Computed values

| Crystal | Space group | System | Functional | CRTA Seebeck coefficient α at a p-type doping level of 10²¹ cm⁻³ and 600 K [uV/K] | Hole conductivity effective mass at p = 10²¹ cm⁻³ and 600 K [m_0] | Fermi surface complexity factor at a hole concentration of 10²¹ cm⁻³ and 600 K | p-type PF_max (600 K, τ = 10 fs) [μW/(cm K²)] | Doping-optimized p-type power factor along the most favorable axis at 600 K for a 10 fs scattering time [μW/(cm K²)] | p-type power factor anisotropy at 600 K (best-axis peak over worst-axis value at the same doping) |
|---|---|---|---|---|---|---|---|---|---|
| Ba2TiSnO6 | Fm-3m | temperature: 600, bands: hse06, doping: 21 | Boltzmann transport at a constant relaxation time (r2SCAN's bands fitted to HSE06's, with spin-orbit coupling) | 218 | 2.06 | 4.5 | 64.8 | 64.8 | 1.0 |